r²SCAN+rVV10 gives monoclinic RbCuVTe3 (P2_1/m) an energy above hull (E_hull) of 16 meV per atom, an E_coh of 3.52 eV atom⁻¹, a crystallographic density Dx of 5.56 g cm⁻³ and a formation energy with SOC of -0.613 eV atom⁻¹. r2SCAN predicts that tetragonal ZnBeO2 (I-42d) has an energy above hull (E_hull) of 43 meV per atom, an E_coh of 5.00 eV atom⁻¹ and a crystallographic density Dx of 4.93 g cm⁻³. r2SCAN predicts that CaVSeO6 (P-31c) has an energy above hull (E_hull) of 140 meV per atom, an E_coh of 4.93 eV atom⁻¹ and a crystallographic density Dx of 4.15 g cm⁻³. r2SCAN gives orthorhombic silica (SiO2) (Pnnm) an energy above hull (E_hull) of 10 meV per atom, an E_coh of 6.46 eV atom⁻¹ and a crystallographic density Dx of 2.12 g cm⁻³. In the lab, SiO2 (amorphous, fused quartz fiber) shows a density of 2.2 g/cm³. In the lab, SiO2 (phase not stated) shows a cohesive energy of 424 kcal/mol. r²SCAN+rVV10 gives rhombohedral NaYSe2 (R-3m) an energy above hull (E_hull) of 0.0 meV per atom, an E_coh of 4.71 eV atom⁻¹ and a crystallographic density Dx of 4.45 g cm⁻³. r²SCAN+U gives tetragonal Cs2TlVOF5 (I4mm) an energy above hull (E_hull) of 0.0 meV per atom, a crystallographic density Dx of 5.43 g cm⁻³ and a formation energy with SOC of -2.798 eV atom⁻¹. r2SCAN gives monoclinic Au3P11 (Cm) an energy above hull (E_hull) of 20 meV per atom, an E_coh of 3.47 eV atom⁻¹, a crystallographic density Dx of 5.58 g cm⁻³ and a formation energy with SOC of -0.077 eV atom⁻¹. r2SCAN predicts that rhombohedral Li16Nb2ON8 (R-3) has an energy above hull (E_hull) of 0.0 meV per atom, an E_coh of 3.96 eV atom⁻¹ and a crystallographic density Dx of 2.74 g cm⁻³. r²SCAN+rVV10 predicts that triclinic C5H4N2O3S2 (P-1) has an energy above hull (E_hull) of 160 meV per atom, an E_coh of 4.92 eV atom⁻¹ and a crystallographic density Dx of 1.99 g cm⁻³. r²SCAN+rVV10 predicts that C30H22Cl2N2O4Pt (P-1) has an energy above hull (E_hull) of 239 meV per atom, an E_coh of 5.26 eV atom⁻¹, a crystallographic density Dx of 1.87 g cm⁻³ and a formation energy with SOC of -0.141 eV atom⁻¹. r²SCAN+rVV10 gives triclinic KC6O3NH2Cl2 (P-1) an energy above hull (E_hull) of 484 meV per atom, an E_coh of 4.92 eV atom⁻¹ and a crystallographic density Dx of 2.00 g cm⁻³. r²SCAN+U predicts that tetragonal plutonium oxychloride (PuOCl) (P4/nmm) has an energy above hull (E_hull) of 0.0 meV per atom and a crystallographic density Dx of 8.84 g cm⁻³. In the lab, it shows a density of 8.81 g/cm³ (tetragonal, PbFCl type). r²SCAN+U gives monoclinic CeZnB5O10 (P2_1/c) an energy above hull (E_hull) of 0.0 meV per atom and a crystallographic density Dx of 4.41 g cm⁻³. r²SCAN+U gives K3Sr2PuO6 (C2/m) an energy above hull (E_hull) of 0.0 meV per atom and a crystallographic density Dx of 5.01 g cm⁻³. r²SCAN+rVV10 gives orthorhombic C2H2Cs2N10 (P2_12_12_1) an energy above hull (E_hull) of 172 meV per atom, an E_coh of 4.46 eV atom⁻¹ and a crystallographic density Dx of 3.17 g cm⁻³. r2SCAN gives NaSb3F10 (P63) an energy above hull (E_hull) of 0.0 meV per atom, an E_coh of 3.84 eV atom⁻¹, a crystallographic density Dx of 4.29 g cm⁻³ and a formation energy with SOC of -2.576 eV atom⁻¹. Experiment gives it a density of 4.23 g/cm³ (measured density). r²SCAN+rVV10 predicts that triclinic TeAt2 (P1) has an energy above hull (E_hull) of 69 meV per atom, a crystallographic density Dx of 5.58 g cm⁻³ and a formation energy with SOC of 0.056 eV atom⁻¹. r2SCAN predicts that monoclinic ordered MgIn0.5Al0.5F4 (C2/m) has an energy above hull (E_hull) of 121 meV per atom, an E_coh of 4.77 eV atom⁻¹ and a crystallographic density Dx of 3.48 g cm⁻³. r2SCAN gives monoclinic Rb3Dy2ErO6 (C2/m) (remark: 4f levels left out) an energy above hull (E_hull) of 2 meV per atom and a crystallographic density Dx of 6.92 g cm⁻³. r2SCAN gives monoclinic K2Ru(SO4)2·6H2O (P2_1/c) an energy above hull (E_hull) of 27 meV per atom, an E_coh of 3.93 eV atom⁻¹ and a crystallographic density Dx of 2.47 g cm⁻³. r²SCAN+rVV10 gives SrCa2PbCl8 (P2/m) an energy above hull (E_hull) of 48 meV per atom, an E_coh of 4.12 eV atom⁻¹, a crystallographic density Dx of 3.09 g cm⁻³ and a formation energy with SOC of -2.429 eV atom⁻¹. r²SCAN+rVV10 predicts that Rb2CaCeSe4 (P2/m) has an energy above hull (E_hull) of 11 meV per atom, an E_coh of 4.25 eV atom⁻¹ and a crystallographic density Dx of 4.42 g cm⁻³. r²SCAN+rVV10 predicts that Na4PbSi2Te6 (C2) has an energy above hull (E_hull) of 0.0 meV per atom, an E_coh of 3.19 eV atom⁻¹, a crystallographic density Dx of 4.69 g cm⁻³ and a formation energy with SOC of -0.686 eV atom⁻¹. r2SCAN predicts that orthorhombic SrAuScSe3 (Cmcm) has an energy above hull (E_hull) of 109 meV per atom, an E_coh of 4.34 eV atom⁻¹, a crystallographic density Dx of 6.52 g cm⁻³ and a formation energy with SOC of -1.536 eV atom⁻¹.